{"formula": "hexagonal Ti2SiB", "sg": "P63/mmc, no. 194", "xc": "DFT (r2SCAN)", "unit cell volume [Å³]": 111.3, "number of atoms in the cell": 8}
{"formula": "monoclinic WO3", "sg": "P21/c", "xc": "PET-OMATPES (a learned potential that was trained on r2SCAN), at its own relaxed structure and not DFT's", "volume of the unit cell (32 atoms) [Å³]": 430.1}